| formula | space group | method | result |
|---|---|---|---|
| Ca3 Ru1 | Pnma, #62 | DFT-r2SCAN | electric field gradient (EFG) V_zz at ruthenium nuclei -1.45 ×10²¹ V/m²; EFG asymmetry parameter η at the Ru site 0.49; magnitude of e²qQ/h at the Ru site 16.1 MHz; max. NQR freq. (Ru) 4.63 MHz |
| ordered CdI0.5Br1.5 | C2/m, #12 | r2SCAN+rVV10 | electric field gradient (EFG) V_zz at iodine nuclei 4.02 ×10²¹ V/m²; EFG asymmetry parameter η at the I site 0.52; magnitude of e²qQ/h at the I site 66.8 MHz; max. NQR freq. (I) 19.1 MHz |
| Pu1 Rb2 Te4 Zr1 | P2/m, #10 | r2SCAN+rVV10 | electric field gradient (EFG) V_zz at zirconium nuclei -2.66 ×10²¹ V/m²; EFG asymmetry parameter η at the Zr site 0.07; magnitude of e²qQ/h at the Zr site 11.3 MHz; max. NQR freq. (Zr) 3.40 MHz |
| Ag1 Be1 Cl4 K1 | P2_1/m, #11 | r2SCAN+rVV10 | electric field gradient (EFG) V_zz at beryllium nuclei -0.058 ×10²¹ V/m²; EFG asymmetry parameter η at the Be site 0.15; magnitude of e²qQ/h at the Be site 0.075 MHz; max. NQR freq. (Be) 0.037 MHz |
| Nb1 S4 Se2 Ta2 | P3m1, #156 | r2SCAN+rVV10 | electric field gradient (EFG) V_zz at niobium nuclei -7.93 ×10²¹ V/m²; EFG asymmetry parameter η at the Nb site 0.00; magnitude of e²qQ/h at the Nb site 61.4 MHz; max. NQR freq. (Nb) 10.2 MHz |
| Al1 Ba3 Ga1 Ge2 | Imm2, #44 | DFT-r2SCAN | electric field gradient (EFG) V_zz at gallium nuclei -3.43 ×10²¹ V/m²; EFG asymmetry parameter η at the Ga site 0.01; magnitude of e²qQ/h at the Ga site 14.2 MHz; max. NQR freq. (Ga) 7.09 MHz; electric field gradient (EFG) V_zz at aluminum nuclei -0.88 ×10²¹ V/m²; EFG asymmetry parameter η at the Al site 0.64 |
| Al2 Bi3 Cs3 | P2_1/m, #11 | r2SCAN+rVV10 | electric field gradient (EFG) V_zz at aluminum nuclei -1.33 ×10²¹ V/m²; EFG asymmetry parameter η at the Al site 0.51; magnitude of e²qQ/h at the Al site 4.70 MHz; max. NQR freq. (Al) 1.35 MHz |
| B1 Mg1 Pd2 Pt1 | P4/mmm, #123 | DFT-r2SCAN | electric field gradient (EFG) V_zz at magnesium nuclei 0.53 ×10²¹ V/m²; EFG asymmetry parameter η at the Mg site 0.00; magnitude of e²qQ/h at the Mg site 2.54 MHz; max. NQR freq. (Mg) 0.761 MHz; EFG asymmetry parameter η at the Pd site 0.93 |
| Bi2MgMnS4Br2 | C2/m | DFT-r2SCAN | electric field gradient (EFG) V_zz at bromine nuclei -9.97 ×10²¹ V/m²; EFG asymmetry parameter η at the Br site 0.27; magnitude of e²qQ/h at the Br site 74.4 MHz; max. NQR freq. (Br) 37.6 MHz |
| Sr3Fe3NbSi2O14 | P321 | r2SCAN+U | electric field gradient (EFG) V_zz at strontium nuclei -2.35 ×10²¹ V/m²; EFG asymmetry parameter η at the Sr site 0.71; magnitude of e²qQ/h at the Sr site 17.3 MHz; max. NQR freq. (Sr) 2.76 MHz; electric field gradient (EFG) V_zz at iron nuclei -6.03 ×10²¹ V/m²; EFG asymmetry parameter η at the Fe site 0.03 |
| Ge2 Pd9 Sr1 | I4_1/amd, #141 | DFT-r2SCAN | electric field gradient (EFG) V_zz at strontium nuclei 0.27 ×10²¹ V/m²; EFG asymmetry parameter η at the Sr site 0.00; magnitude of e²qQ/h at the Sr site 1.98 MHz; max. NQR freq. (Sr) 0.329 MHz; electric field gradient (EFG) V_zz at germanium nuclei 6.97 ×10²¹ V/m²; EFG asymmetry parameter η at the Ge site 0.17 |
| CdBeS2 | P-4m2 | DFT-r2SCAN | electric field gradient (EFG) V_zz at cadmium nuclei -8.54 ×10²¹ V/m²; EFG asymmetry parameter η at the Cd site 0.00; electric field gradient (EFG) V_zz at beryllium nuclei 0.17 ×10²¹ V/m²; EFG asymmetry parameter η at the Be site 0.00; magnitude of e²qQ/h at the Be site 0.217 MHz; max. NQR freq. (Be) 0.109 MHz |